{"compound": "TiGeO4", "space_group": "Cmmm", "system": "interstitial O", "method": "r2SCAN with HSE06 band edges", "remark": "further charges may be stable", "ZPL (h⁺ capture at q = -2) [eV]": 2.13}
{"compound": "Ba2TiSe4", "space_group": "P21/m", "system": "at 300 K", "method": "r2SCAN+rVV10", "50% thermal conductivity accumulation frequency [cm-1]": 29, "90% thermal conductivity accumulation frequency [cm-1]": 102}
{"compound": "BiMgBa2As", "space_group": "#36", "method": "r2SCAN shifted to the HSE06 gap with spin–orbit coupling", "calculated excess of the optical onset over the energy gap [eV]": 0.16, "photon energy at which the direct absorption coefficient reaches 10 μm⁻¹ [eV]": 1.81, "α at 589 nm (direct transitions only) [per μm]": 20, "limiting efficiency of a 0.5-micrometre-thick solar cell based on the direct absorption spectrum [%]": 16.2}
{"compound": "Pd2Ca4N", "space_group": "#139", "system": "P atom occupying a N lattice site, 1 out of 5", "method": "SevenNet-l3i5 (machine-learned potential)", "ΔE_sub [eV]": 0.61}
{"compound": "CaBi3O13P3", "space_group": "#11", "method": "r2SCAN with spin–orbit coupling", "band gap Eg including spin-orbit coupling (r2SCAN) [eV]": 2.13}
{"compound": "AuZnRbTe2", "space_group": "#67", "system": "(010) in-plane biaxial strain of +2.4%", "method": "HSE06", "mean atomic volume [A^3/atom]": 35.4}
{"compound": "Mg2GeO4", "space_group": "#74", "system": "interstitial H", "method": "DD-RSH-CAM", "(+/-) transition level above the valence band [eV]": 5.91, "(+/-) transition level below the conduction band [eV]": 1.00}
{"compound": "NbFeMg2O6", "space_group": "#146", "method": "r2SCAN+U and HSE06", "band center of the strongest IR absorption [cm-1]": 411, "integrated molar absorption coefficient of the strongest IR band [km/mol]": 1937, "summed IR intensity ΣI_IR [km/mol]": 11364, "maximum polar-mode LO frequency ωLO [cm-1]": 801}
{"compound": "Pt7Rh2Sc3", "space_group": "#123", "method": "r2SCAN", "E_f [eV/atom]": -1.02}
{"compound": "Sn2Cu3Pd4", "space_group": "#12", "system": "+2% biaxial strain parallel to (100), zero out-of-plane strain", "method": "HSE06", "DOS near EF (about ±0.2 eV) [states/eV per atom]": 0.223, "strain-induced change in total energy [meV/atom]": 11.67, "average in-plane stress (tensile positive) [GPa]": 5.807}
{"compound": "Y3Mg2TiS8", "space_group": "R-3m", "system": "(0001) surface, ending in half a plane of Ti over Mg", "method": "r2SCAN", "surface energy [J/m2]": 0.81}
{"compound": "C14H18N2O", "space_group": "#2", "method": "r2SCAN+rVV10", "minimum H–N interatomic distance [Å]": 1.04, "minimum C–H interatomic distance [Å]": 1.08, "minimum C–O interatomic distance [Å]": 1.24, "minimum C–N interatomic distance [Å]": 1.29, "shortest C–C bond length [Å]": 1.38}
{"compound": "Ru2NbTi3", "space_group": "#123", "system": "constrained to the Ti3NbCo2 lattice", "method": "r2SCAN", "calculated band gap [eV]": 0.00}
{"compound": "In2Ni9Dy", "space_group": "#127", "method": "r2SCAN", "mean Bader effective charge QB of Dy [e]": 1.63, "mean Bader effective charge QB of Ni [e]": -0.27, "mean Bader effective charge QB of In [e]": 0.40}
{"compound": "TiNbSn2As2", "space_group": "P4mm", "system": "+4.5% biaxial strain in the (001) plane", "method": "LAK", "DOS near EF (about ±0.2 eV) [states/eV per atom]": 0.427}
{"compound": "amorphous TeO2", "system": "As on Te's site, mean over sites", "method": "HSE06", "remark": "this method failed its lab check; a learned potential made the glass", "effective Hubbard correlation energy U of the defect in the 0 charge state [eV]": -1.70}
{"compound": "Sc8CSe4S3", "space_group": "#166", "method": "r2SCAN", "bandwidth of hyperbolic dispersion [eV]": 0.03, "⟨ε2^inter⟩ (800–2500 nm)": 20}
{"compound": "K3TiO4F3", "space_group": "#63", "method": "r2SCAN", "2p orbital population per F atom (occupied states)": 5.6, "occupied F 2p band center relative to the valence band maximum [eV]": -4.12}
{"compound": "Pm-3m LaSn3(111) on Fm-3m Cu(111)", "method": "r2SCAN+rVV10", "ideal work of separation (W_sep) [J/m2]": 2.28, "shortest interatomic distance across the interface [Å]": 2.62, "contact potential difference [eV]": -1.18}
{"compound": "NiTiBaAs2", "space_group": "#119", "method": "r2SCAN shifted to the HSE06 gap", "calculated excess of the optical onset over the energy gap [eV]": 0.04, "photon energy at which the direct absorption coefficient reaches 10 μm⁻¹ [eV]": 0.81, "α at 589 nm (direct transitions only) [per μm]": 35, "limiting efficiency of a 0.5-micrometre-thick solar cell based on the direct absorption spectrum [%]": 8.8}
{"compound": "Al3Ir", "space_group": "#194", "method": "r2SCAN", "magnetic moment [μB per atom]": 0.00}
{"compound": "VSn2F6", "space_group": "#164", "method": "r2SCAN+U", "distance to the convex hull [meV/atom]": 103, "volumetric mass density [g/cm^3]": 4.76, "ΔEf with SOC [eV/atom]": -2.520}
{"compound": "MoHfSb4", "space_group": "#8", "method": "r2SCAN", "bandgap calculated with spin–orbit coupling (SOC) [eV]": 0.00}
{"compound": "NiMnCeGe2", "space_group": "#119", "method": "MS-PBEl", "remark": "doubtful", "E_f [eV/atom]": -0.61}